Calculated properties

2H-LiNbS2 in P63/mmc
functional: PBEsol
unit cell volume: 123.4 Å³
number of formula units Z: 2

rock salt VC
functional: r2SCAN
unit cell volume: 71.61 Å³
number of formula units Z: 4

cubic SrNaAs in F-43m, cubic
functional: TM
unit cell volume (12 atoms): 365.4 Å³

monoclinic MoFeO4 in P21/c, monoclinic
functional: r2SCAN+U
unit cell volume: 324.5 Å³
number of atoms in the cell: 24

BaAlSiH in P3m1
functional: vdW-DF-cx
unit cell volume (4 atoms): 82.96 Å³

rhombohedral Ac3Cs2SbTe4 in R-3m, rhombohedral
functional: r2SCAN+rVV10
unit cell volume (hexagonal axes, 30 atoms): 1325 Å³

ThRuSn in Pnma
functional: r2SCAN
unit cell volume: 273.7 Å³
number of formula units Z: 4

monoclinic Cu4O in P2/m, monoclinic
functional: r2SCAN
unit cell volume: 446.8 Å³
number of formula units Z: 8
volume per atom: 11.17 Å³

monoclinic In6Se7 in P21/m, monoclinic
functional: PET-OMat-S (machine-learned potential)
unit cell volume (Z = 2): 707.6 Å³

TlIn4I5 in Immm
functional: PBEsol
unit cell volume: 793.2 Å³
number of formula units Z: 2
volume per atom: 39.66 Å³

rhombohedral NiCo2Fe2 in R3m, rhombohedral
functional: r2SCAN
unit cell volume (hexagonal axes, 15 atoms): 167.7 Å³

WTeO6 in R-3
functional: r2SCAN
unit cell volume (hexagonal axes): 290.6 Å³
number of formula units Z: 3

ferroelectric TaLiO3 in R3c, rhombohedral
functional: LDA
unit cell volume (hexagonal axes): 304.9 Å³
number of formula units Z: 6
volume per atom: 10.16 Å³

monoclinic AlGaIn2Sb4 in Cm, monoclinic
functional: LDA
unit cell volume: 498.9 Å³
number of formula units Z: 2

hexagonal SrB2C6 in P6/mmm, hexagonal
functional: LDA
unit cell volume (9 atoms): 108.1 Å³

tetragonal Hf2InAuO6 in P4/mmm, tetragonal
functional: SevenNet-l3i5 (machine-learned potential)
unit cell volume (10 atoms): 135.8 Å³

rhombohedral Cu3InO2 in R-3m, rhombohedral
functional: MACE-MPA-0 (machine-learned potential)
unit cell volume (hexagonal axes): 287.7 Å³
number of atoms in the cell: 18
volume per atom: 15.98 Å³

inverse spinel SnZn2O4 in Imma, orthorhombic
functional: r2SCAN
unit cell volume (Z = 4): 326.2 Å³

C40 WSi2
functional: PET-OMat-S (machine-learned potential)
unit cell volume: 122.6 Å³
number of formula units Z: 3

Cd3STe2 in Cm
functional: TM
unit cell volume: 373.5 Å³
number of atoms in the cell: 12

4H-Ag
functional: r2SCAN
unit cell volume (4 atoms): 69.37 Å³
volume per atom: 17.34 Å³

cubic AlBiBa2O6 in Fm-3m, cubic
functional: HSE06
unit cell volume: 530.4 Å³
number of formula units Z: 4

tetragonal Cd3Zr2 in P4/nmm, tetragonal
functional: PBEsol
unit cell volume: 207.0 Å³
number of formula units Z: 2

rhombohedral Al3Ga2P3Sb2 in R3m, rhombohedral
functional: r2SCAN
unit cell volume (hexagonal axes, 30 atoms): 711.7 Å³
volume per atom: 23.72 Å³